At the r2SCAN level, In2PS (P-6m2) shows a total magnetic moment of 0.00 μB per formula unit.
According to HSE06+D3, AuCu3-type TmPt3 (remark: 4f moments left out) has a magnetic moment of 0.2 μB per formula unit.
At the r2SCAN+U level, K3Li2Ti2F11 (Immm) (remark: the magnetic order is undecided) shows a magnetic moment of 2.00 μB per formula unit.
According to r2SCAN+rVV10, CsCl-type RuGa has a magnetic moment of 0.00 μB per formula unit.
According to r2SCAN+U, CoPt2O3 (C2) has a M_tot of 1.5 μB per formula unit.
According to PBEsol, Tl2MnSnS4 (I-42m) has a net moment of 0.00 μB/formula unit.
At the PBE+U level, PbCoF4 (I4/mcm) (remark: another spin order may be lower) shows a total magnetic moment per formula unit of 3.0 μB.
According to r2SCAN, V9Ir3Si4 (I-42m) has a total magnetic moment of 0.00 μB per formula unit.
According to r2SCAN+rVV10, RbY3F10 (Fm-3m) has a magnetic moment of 0.00 μB/formula unit.
At the HSE06+D3 level, Be2TeSe (R3m) shows a total spin moment of 0.00 μB per formula unit.
According to r2SCAN, BiVO4 (C2) has a magnetic moment of 0.00 μB per formula unit.
According to r2SCAN, WV3O8 (C2/m) (remark: another spin order may be lower) has a total magnetic moment per formula unit of 5.00 μB.
According to r2SCAN, TiPdGe (Pnma) has a net magnetic moment of 0.00 μB per formula unit.
At the r2SCAN+rVV10 level, AgHg2InSe4 (Cm) shows a magnetic moment of 0.00 μB per formula unit.
According to r2SCAN+rVV10, In4S5 (P-3m1) has a magnetic moment per formula unit of 0.00 μB.
At the r2SCAN level, Cu2MgSnS4 (I-42m) shows a net moment of 0.00 μB/formula unit.